{"compound": "TaSi4C5", "space_group": "R3m, #160", "method": "PET-OMat-S (machine-learned potential)", "unit cell volume (hexagonal axes, 30 atoms) [Å³]": 337.2, "volume per atom [Å³]": 11.24}
{"compound": "La2LuNi2", "space_group": "Cmmm, #65", "method": "hybrid DFT (HSE06)", "unit cell volume (10 atoms) [Å³]": 246.9}
{"compound": "Ba2Ru3O8", "space_group": "C2/m, #12", "method": "DFT (r2SCAN)", "cell volume V [Å³]": 389.0, "number of formula units Z": 2}
{"compound": "InSc4Al2N7", "space_group": "I4mm, #107", "method": "DFT (PBE)", "cell volume (28 atoms) [Å³]": 309.0}
{"compound": "defect chalcopyrite HgIn2Te4", "space_group": "I-4", "method": "r²SCAN+rVV10", "unit cell volume [Å³]": 492.0, "number of atoms in the cell": 14}
{"compound": "NaAuO", "space_group": "Cmme, #67", "method": "AM05", "volume of the unit cell (12 atoms) [Å³]": 224.8}
{"compound": "Sn3C2Ge", "space_group": "P3m1, #156", "method": "PBE+SOC", "unit-cell volume [Å³]": 122.5, "number of formula units Z": 1, "volume per atom [Å³]": 20.41}
{"compound": "InRuO3", "space_group": "Cmcm, #63", "method": "DFT (r2SCAN)", "volume of the unit cell [Å³]": 215.2, "number of formula units Z": 4}